Task: estimate the PBEsol with ACBN0's U's result for MnC4H2N8·6H2O (P-1).
Answer: site-averaged ACBN0 Hubbard correction U for the p manifold of the anion with the highest electronegativity 4.1 eV